Calculated properties

Q: What does r²SCAN+SOC give for LiBiS2 [No. 166]?
A: The r2SCAN gap with the coupling is 1.04 eV.

Task: estimate the r²SCAN+SOC result for C7H10CuF6NS2 [No. 15].
Answer: r2SCAN gap with the coupling 2.41 eV

Task: estimate the r²SCAN+SOC result for CsAcSnS3 [No. 11].
Answer: r2SCAN gap with the coupling 1.34 eV

Task: estimate the r²SCAN+SOC result for KNa2GaI4 [No. 10].
Answer: r2SCAN gap with the coupling 3.19 eV

Task: estimate the r²SCAN+SOC result for SrTeS3 [No. 62].
Answer: r2SCAN gap with the coupling 1.90 eV

Q: What does r²SCAN+SOC give for C16H14N8S2 [P21/c]?
A: The r2SCAN gap with the coupling is 3.63 eV.

Q: What does r²SCAN+SOC give for Cs4MgCl6 [No. 167]?
A: The r2SCAN gap with the coupling is 5.36 eV.

Q: What does r²SCAN+SOC give for NiGeS3 [No. 12]?
A: The r2SCAN gap with the coupling is 0.99 eV.